DFT results

According to r²SCAN+rVV10 shifted to the HSE06 gap, C$_{13}$H$_{21}$Cl$_2$FN$_2$Pd in P-1 has a direct-transition absorption onset at α = 1 × 10⁴ cm⁻¹ of 4.60 eV, a computed excess of the optical onset over the energy gap of 0.04 eV, a direct-transition absorption onset at α = 10 × 10⁴ cm⁻¹ of 4.81 eV, an α$_{direct}$ at λ = 589 nm of 0.00 per μm and an ideal solar cell efficiency η (thickness L = 0.5 μm, direct absorption) of 0.0 %.

At the r²SCAN+U shifted to the HSE06 gap level, Rb2NiO2 in I4/mmm shows a direct-transition absorption onset at α = 1 × 10⁴ cm⁻¹ of 4.52 eV, a computed excess of the optical onset over the energy gap of 0.41 eV, a direct-transition absorption onset at α = 10 × 10⁴ cm⁻¹ of 4.93 eV, an α$_{direct}$ at λ = 589 nm of 0.00 per μm and an ideal solar cell efficiency η (thickness L = 0.5 μm, direct absorption) of 0.0 %.

According to r²SCAN+U shifted to the HSE06 gap, Y2MnO4(AsO4) in I-4m2 has a direct-transition absorption onset at α = 1 × 10⁴ cm⁻¹ of 3.61 eV, a computed excess of the optical onset over the energy gap of 0.32 eV, a direct-transition absorption onset at α = 10 × 10⁴ cm⁻¹ of 3.65 eV, an α$_{direct}$ at λ = 589 nm of 0.00 per μm and an ideal solar cell efficiency η (thickness L = 0.5 μm, direct absorption) of 0.8 %.

According to r²SCAN+U shifted to the HSE06 gap, Ca(VO)$_2$(PO$_4$)$_2$·4H$_2$O in P1 has a direct-transition absorption onset at α = 1 × 10⁴ cm⁻¹ of 3.98 eV, a computed excess of the optical onset over the energy gap of 0.22 eV, a direct-transition absorption onset at α = 10 × 10⁴ cm⁻¹ of 6.55 eV, an α$_{direct}$ at λ = 589 nm of 0.00 per μm and an ideal solar cell efficiency η (thickness L = 0.5 μm, direct absorption) of 0.0 %.